First-principles data

formula & symmetry & lab value & method & remark & formation energy per atom [eV per atom] \\
\hline
LaRhZnGe$_2$ & I$\bar{4}$m2 & - & rSCAN & doubtful: it includes the strain energy of another functional's geometry & -0.73 \\
ThTi$_2$O$_6$ & C2/c & ThTi2O6 (brannerite, C2/m): formation enthalpy -3095 kJ/mol (drop solution calorimetry) & DFT (r2SCAN) & - & -3.61 \\
Zr$_6$NiTe$_2$ & P$\bar{6}$2m & - & DFT (r2SCAN) & - & -0.66 \\
Na2In2SiS6 & Cc & - & revPBE & - & -0.83 \\
Ti7Ni3 & P4/mmm & - & DFT (r2SCAN) & - & -0.24 \\
Ba$_3$As$_2$P & P$\bar{6}$2m & - & r2SCAN+D3(BJ) & - & -1.29 \\
La$_2$Zr$_2$O$_5$Se$_2$ & I4/mmm & - & DFT (r2SCAN) & - & -3.33 \\
W$_4$SeS$_3$Te$_4$ & Cm & - & r2SCAN+D3(BJ) & - & -0.47 \\